First-principles data

zinc-blende mercuric telluride; r2SCAN+rVV10; volume of the conventional unit cell 280.0 Å³; number of atoms in the cell 8
Ba2ErNbO6 in Fm-3m; r²SCAN; volume of the conventional unit cell 596.8 Å³; number of atoms in the cell 40; volume per atom 14.92 Å³
Ca2CdCuS4 in P4/mmm, #123; DFT-LDA; volume of the conventional unit cell 156.3 Å³; number of formula units Z 1; volume per atom 19.54 Å³
CsKRb2Li4Te4 in I4mm, #107; GGA-PBEsol; volume of the conventional unit cell 755.9 Å³; number of atoms in the cell 24
Sr3InO in Pm-3m; HSE; volume of the conventional unit cell (Z = 1) 141.8 Å³
Pt3Pd4Ge4 in P3m1, #156; PET-OMat-S (machine-learned potential); volume of the conventional unit cell (Z = 1) 186.5 Å³
ferroelectric tin hypothiodiphosphate; r2SCAN+rVV10; volume of the conventional unit cell (20 atoms) 467.0 Å³
Co2WAl in P4/mmm, #123; DFT-LDA; volume of the conventional unit cell 46.65 Å³; number of atoms in the cell 4
Mg2Cd2HgSeTe4 in Cm, #8; GGA-PBEsol; volume of the conventional unit cell 651.7 Å³; number of atoms in the cell 20
Mg4ScHf3N8 in P-4m2, #115; r²SCAN; volume of the conventional unit cell 177.3 Å³; number of atoms in the cell 16; volume per atom 11.08 Å³
NbWRhCu in Pmm2, #25; GGA-PBEsol; volume of the conventional unit cell (Z = 1) 57.71 Å³
In2Al2PSbAs2 in Pm, #6; MACE-MPA-0 (machine-learned potential); volume of the conventional unit cell 215.3 Å³; number of formula units Z 1